Computed values

CsVMo2O8 (P-3m1) by r2SCAN+U shifted to the HSE06 gap -> RI at 589 nm (polarization ⊥ c) 1.96, refractive index along the c axis at 589 nm 1.92
NbMn3B2 (P6/mmm, hexagonal) by DFT-r2SCAN -> enthalpy of formation -0.22 eV/atom
VOF (Pnma, orthorhombic) by r2SCAN+U (remark: the magnetic order is undecided) -> maximum local magnetic moment 1.59 μB, volume magnetization μ_0M 0.78 T, energetic preference for ferromagnetism over the lowest-lying alternative ordering 0.1 meV per magnetic atom
CaRh (Cmcm, orthorhombic) by DFT-r2SCAN -> main component V_zz of the EFG tensor at Ca 1.52 ×10²¹ V/m², Ca-site field-gradient asymmetry parameter 0.89, modulus of the calcium nuclear quadrupole coupling e²Qq/h 1.50 MHz, maximum calcium nuclear quadrupole resonance (NQR) frequency 0.294 MHz
HgCdTe2 (P3m1, trigonal), hole-type charge carriers by HSE06 + SOC -> (S²σ/τ)_max at T = 300 K 4.1 ×10¹⁰ W/(m K² s), (S²σ/τ)_max at T = 600 K 12 ×10¹⁰ W/(m K² s), (S²σ/τ)_max at T = 900 K 22 ×10¹⁰ W/(m K² s)
K2Mn(SO4)2·2H2O (P-1, triclinic) by r2SCANh -> theoretical electronic band gap 5.36 eV
KAg2NbSe4 (Ama2, orthorhombic) by r2SCAN+rVV10 -> density of states effective mass for electrons 2.6 m0, N_c at 300 K 1e+20 per cm³, CB1–CB2 separation 0.05 eV, valence-band hole effective mass 1.4 m0, effective hole mass for density of states calculations 2.6 m0, N_v at 300 K 1e+20 per cm³
CsLaHgBr6 (P312), at 1 GPa by SevenNet-0 (machine-learned potential) -> lowest q = 0 optical phonon frequency ν_opt (minus sign if imaginary) 18.94 cm⁻¹